First-principles data

Compound, Symmetry, Theory, Result
La8InGa2, C2/m, r²SCAN, occupation n_5d per La atom 2.3; band center ε_5d − E_F of occupied La states -1.07 eV; occupation n_4f per La atom 0.1; band center ε_4f − E_F of occupied La states -0.74 eV; occupation n_5s per In atom 1.2; band center ε_5s − E_F of occupied In states -5.24 eV
Cs3HgCl5, Pnma, r2SCAN+rVV10, occupation n_5p per Cs atom 6.0; VBM-referenced center of mass of the occupied Cs 5p partial DOS -6.19 eV; occupation n_5d per Hg atom 10; VBM-referenced center of mass of the occupied Hg 5d partial DOS -5.29 eV; occupation n_3p per Cl atom 5.7; VBM-referenced center of mass of the occupied Cl 3p partial DOS -1.03 eV
As1 Mg1 Pd1, "F-43m, #216", r²SCAN, occupation n_4d per Pd atom 9.5; band center ε_4d − E_F of occupied Pd states -3.33 eV; occupation n_4s per As atom 1.8; band center ε_4s − E_F of occupied As states -11.03 eV; occupation n_4p per As atom 4.1; band center ε_4p − E_F of occupied As states -3.18 eV
In3 Ir2 Sr3, "Cmcm, #63", r²SCAN, occupation n_5d per Ir atom 8.4; band center ε_5d − E_F of occupied Ir states -1.95 eV; occupation n_5s per In atom 1.4; band center ε_5s − E_F of occupied In states -5.57 eV; occupation n_5p per In atom 2.4; band center ε_5p − E_F of occupied In states -2.20 eV
As1 Ca1 In1, "P4/nmm, #129", r2SCAN+rVV10, occupation n_5s per In atom 1.2; band center ε_5s − E_F of occupied In states -5.02 eV; occupation n_5p per In atom 1.9; occupation n_4s per As atom 1.7; band center ε_4s − E_F of occupied As states -9.90 eV; occupation n_4p per As atom 4.5
Co2 Sn1 Zr1, "P63/mmc, #194", r²SCAN, occupation n_5p per Sn atom 3.1; band center ε_5p − E_F of occupied Sn states -3.42 eV
Ce1 Cr2 I1 O8, "Cmmm, #65", r²SCAN, occupation n_5d per Ce atom 1.3; band center ε_5d − E_F of occupied Ce states -4.43 eV; occupation n_4f per Ce atom 0.9; band center ε_4f − E_F of occupied Ce states -2.36 eV; occupation n_3d per Cr atom 4.0; band center ε_3d − E_F of occupied Cr states -2.38 eV
Ba2 In6 Mg1, "P-3m1, #164", r²SCAN, occupation n_5p per Ba atom 5.9; band center ε_5p − E_F of occupied Ba states -13.79 eV; occupation n_5s per In atom 1.3; band center ε_5s − E_F of occupied In states -5.03 eV; occupation n_5p per In atom 2.3; band center ε_5p − E_F of occupied In states -2.30 eV
Bi2 La4 Sn1, "I-42d, #122", r2SCAN+rVV10, occupation n_5p per Sn atom 3.0; band center ε_5p − E_F of occupied Sn states -1.60 eV; occupation n_6s per Bi atom 1.6; band center ε_6s − E_F of occupied Bi states -10.89 eV; occupation n_6p per Bi atom 3.6; band center ε_6p − E_F of occupied Bi states -2.48 eV
LiAlSi4O10, P2/c, r²SCAN, occupation n_3p per Al atom 0.7; VBM-referenced center of mass of the occupied Al 3p partial DOS -3.39 eV; occupation n_3p per Si atom 0.9; VBM-referenced center of mass of the occupied Si 3p partial DOS -4.42 eV; occupation n_2p per O atom 5.2; VBM-referenced center of mass of the occupied O 2p partial DOS -2.54 eV
K2 Mg1 O11 U3, "R-3c, #167", r²SCAN, occupation n_2p per O atom 4.6; VBM-referenced center of mass of the occupied O 2p partial DOS -2.41 eV
Pd6 Pt5 Zr1, "Immm, #71", r²SCAN, occupation n_4d per Zr atom 2.8; band center ε_4d − E_F of occupied Zr states -3.35 eV; occupation n_4d per Pd atom 9.3; band center ε_4d − E_F of occupied Pd states -2.83 eV; occupation n_5d per Pt atom 9.0; band center ε_5d − E_F of occupied Pt states -3.03 eV
Ta3 V1 W2, "P4/mmm, #123", r²SCAN, occupation n_5d per Ta atom 4.0; band center ε_5d − E_F of occupied Ta states -2.12 eV; occupation n_3d per V atom 3.8; band center ε_3d − E_F of occupied V states -1.58 eV; occupation n_5d per W atom 5.0; band center ε_5d − E_F of occupied W states -2.08 eV
CuInAt4, I-4, r2SCAN+rVV10, occupation n_6p per At atom 5.2; VBM-referenced center of mass of the occupied At 6p partial DOS -2.37 eV
Cu8Au4Ge, Pmm2, r²SCAN, occupation n_4p per Ge atom 3.1; band center ε_4p − E_F of occupied Ge states -3.30 eV
C16H14Cl2O3, P21, r2SCAN+rVV10, occupation n_3p per Cl atom 5.1; VBM-referenced center of mass of the occupied Cl 3p partial DOS -3.50 eV
In7Ga2Sn2, C2/m, r²SCAN, occupation n_5s per In atom 1.3; band center ε_5s − E_F of occupied In states -4.62 eV; occupation n_5p per In atom 1.7; band center ε_5p − E_F of occupied In states -3.68 eV; occupation n_4s per Ga atom 1.4; band center ε_4s − E_F of occupied Ga states -5.28 eV
MgHf2CoIr2Al2, P-4m2, r²SCAN, occupation n_5d per Hf atom 3.3; band center ε_5d − E_F of occupied Hf states -2.81 eV; occupation n_3d per Co atom 7.8; band center ε_3d − E_F of occupied Co states -2.22 eV; occupation n_5d per Ir atom 8.0; band center ε_5d − E_F of occupied Ir states -3.20 eV
F1 K2 Rb1 Se1, "P4/mmm, #123", r2SCAN+rVV10, occupation n_2p per F atom 5.8; VBM-referenced center of mass of the occupied F 2p partial DOS -4.48 eV
Ga2 Ni6 Pr3, "Im-3m, #229", r²SCAN, occupation n_4p per Ga atom 2.4; band center ε_4p − E_F of occupied Ga states -2.98 eV
Ga4 Ni5 V1, "P4/mmm, #123", r²SCAN, occupation n_4p per Ga atom 2.4; band center ε_4p − E_F of occupied Ga states -4.78 eV
Al1 Ga1 Nb6, "Pm-3, #200", r²SCAN, occupation n_3p per Al atom 2.2; band center ε_3p − E_F of occupied Al states -2.56 eV
Bi1 Rh2 Sn1, "P-6m2, #187", r²SCAN, occupation n_6s per Bi atom 1.7; band center ε_6s − E_F of occupied Bi states -11.53 eV; occupation n_6p per Bi atom 3.0; band center ε_6p − E_F of occupied Bi states -3.71 eV
Ag1 Pd2 S4, "Fd-3m, #227", r²SCAN, occupation n_4d per Ag atom 9.7; band center ε_4d − E_F of occupied Ag states -4.41 eV; occupation n_4d per Pd atom 8.6; band center ε_4d − E_F of occupied Pd states -4.38 eV; occupation n_3p per S atom 4.5; band center ε_3p − E_F of occupied S states -4.14 eV